hybrid DFT (HSE06) predicts that CsRbZn2Bi2 in P4mm has a computed E_gap of 0.00 eV. DFT (r2SCAN) gives EuAl₂O(BO₃)₂ in R32 a computed E_gap of 0.63 eV. r2SCAN+rVV10 predicts that BaCaIn2I6 in R3 has a computed E_gap of 3.09 eV. hybrid DFT (HSE06) predicts that MgTi2Pt2 in Immm (on the lattice of MgSc2Pt2) has a computed E_gap of 0.00 eV. DFT (r2SCAN) gives TlSeO3 in P21/c a computed E_gap of 2.03 eV. MGGAC predicts that Rb2InBiCl6 in Fm-3m has a computed E_gap of 1.58 eV. GW (G0W0@HSE06) gives SrBi₂SnO₆ (strontium bismuth tin oxide) in R3 (at 4 GPa) a computed E_gap of 4.40 eV. DFT (r2SCAN) gives Rh6Sn4B in P63/mmc a computed E_gap of 0.00 eV. hybrid DFT (HSE06) predicts that a film, in (100) orientation, of Pd-Ag-Sn compound PdAg₄Sn (about 9 Å thick (on the ordered crystal's own axes)) has a computed E_gap of 0.00 eV. In the lab, PbCuAsS3 (Pmn21) shows a band gap of 1.33 eV (295 K). PBE0 gives PbCuAsS₃ in Pmn2₁ (on the r2SCAN structure) a computed E_gap of 2.38 eV. hybrid DFT (HSE06) gives AgSCl₅ in Imma a computed E_gap of 1.80 eV. BLYP gives ordered Rb₀.₈Li₀.₂H in R3̄m a computed E_gap of 3.01 eV.